orthorhombic B$_4$NP$_2$As (Amm2) / GFN1-xTB (tight binding) / cell volume (16 atoms): 172.2 Å³
CdO (P63/mmc) / LDA / cell volume: 58.67 Å³ / number of formula units Z: 2
cubic perovskite BaSnO$_3$ / r2SCAN / cell volume (5 atoms): 70.50 Å³ / volume per atom: 14.10 Å³
orthorhombic YbRhIn$_2$ (Cmcm) / r2SCAN / cell volume (16 atoms): 347.2 Å³ / volume per atom: 21.70 Å³
orthorhombic SrPtGe$_3$ (Fmm2) / r2SCAN+SOC / cell volume: 411.2 Å³ / number of atoms in the cell: 20
orthorhombic Ba$_2$TiSTe$_2$Se (Immm) / PET-MAD-S 1.6 (machine-learned potential) / cell volume: 428.9 Å³ / number of atoms in the cell: 14
monoclinic Cr$_2$TaMoC$_4$ (Cm) / r2SCAN / cell volume (32 atoms): 309.8 Å³ / volume per atom: 9.683 Å³
rutile RuO$_2$ / SevenNet-0 (machine-learned potential) / cell volume (6 atoms): 64.80 Å³
orthorhombic RbPrF$_4$ (Pnma) / r2SCAN+rVV10 / cell volume: 385.2 Å³ / number of formula units Z: 4 / volume per atom: 16.05 Å³
EuAu4Ge2 (Cmmm) / r2SCAN / cell volume (Z = 2): 279.9 Å³ / volume per atom: 19.99 Å³
monoclinic Ag$_2$SbF$_8$ (C2/m) / SevenNet-l3i5 (machine-learned potential) / cell volume: 365.1 Å³ / number of atoms in the cell: 22 / volume per atom: 16.59 Å³
monoclinic CdZnTe$_2$ (Cm) / MACE-MPA-0 (machine-learned potential) / cell volume: 531.1 Å³ / number of formula units Z: 4
In6P3As2Sb (P3m1) / PBE / cell volume: 348.4 Å³ / number of formula units Z: 1
orthorhombic YPb$_2$NbO$_6$ (Amm2) / MACE-MPA-0 (machine-learned potential) / cell volume (Z = 2): 329.2 Å³ / volume per atom: 16.46 Å³
monoclinic CuAuTa$_2$Se$_5$ (Pm) / r2SCAN+rVV10 / cell volume: 1555 Å³ / number of formula units Z: 8
monoclinic Tl$_5$Br$_4$I (C2/m) / MACE-MPA-0 (machine-learned potential) / cell volume: 802.4 Å³ / number of formula units Z: 2
trigonal Zr$_3$PtSe$_8$ (P$\bar{3}$m1) / HSE06+D3(BJ) / cell volume (12 atoms): 272.3 Å³ / volume per atom: 22.69 Å³
cubic HfRu$_3$C (Pm$\bar{3}$m) / SevenNet-l3i5 (machine-learned potential) / cell volume: 68.14 Å³ / number of atoms in the cell: 5
rhombohedral Ca$_4$MnS$_5$ (R$\bar{3}$m) / r2SCAN+rVV10 / cell volume (hexagonal axes): 649.2 Å³ / number of formula units Z: 3 / volume per atom: 21.64 Å³
trigonal In$_4$N$_3$P (P3m1) / PBEsol / cell volume: 140.9 Å³ / number of atoms in the cell: 8
rhombohedral AlTe$_6$I$_3$ (R$\bar{3}$c) / r2SCAN+D4 / cell volume (hexagonal axes): 2150 Å³ / number of formula units Z: 6 / volume per atom: 35.83 Å³
orthorhombic Y$_2$BeO$_4$ (Pnma) / HSE06 / cell volume: 362.9 Å³ / number of formula units Z: 4
tetragonal CuFePt$_3$Ni$_3$ (P$\bar{4}$m2) / PET-OMat-S (machine-learned potential) / cell volume (Z = 1): 103.7 Å³
rhombohedral AgPd$_2$Sn$_4$ (R$\bar{3}$m) / PET-OMat-S (machine-learned potential) / cell volume (hexagonal axes, Z = 3): 480.3 Å³
rhombohedral ZnBiAsSe (R3m) / PBEsol / cell volume (hexagonal axes): 344.2 Å³ / number of formula units Z: 3 / volume per atom: 28.68 Å³
hexagonal LaNi$_3$Cu$_2$ (P6/mmm) / PET-OMat-S (machine-learned potential) / cell volume: 88.48 Å³ / number of formula units Z: 1 / volume per atom: 14.75 Å³
rhombohedral Pd$_7$P$_3$ (R$\bar{3}$) / r2SCAN / cell volume (hexagonal axes, Z = 6): 886.2 Å³
monoclinic SnPbSeTe (Pm) / r2SCAN+rVV10 / cell volume (Z = 2): 249.6 Å³ / volume per atom: 31.20 Å³
cubic Rh$_6$In$_2$N (Fm$\bar{3}$m) / r2SCAN / cell volume (36 atoms): 510.1 Å³
orthorhombic MnCuPtAu (Pmmm) / r2SCAN / cell volume: 58.87 Å³ / number of formula units Z: 1
orthorhombic CsNaUS$_3$ (Cmcm) / r2SCAN+rVV10 / cell volume (24 atoms): 683.3 Å³
monoclinic C$_6$HCl$_2$N$_3$O$_6$ (C2) / r2SCAN+D3(BJ) / cell volume (Z = 2): 480.9 Å³